- Na₂PtO₃ (Fddd, No. 70): PBE unit cell volume (96 atoms) 1116 Å³
- BaTl₂Sb (P4/mmm, No. 123): PBEsol unit cell volume 125.1 Å³, number of atoms in the cell 4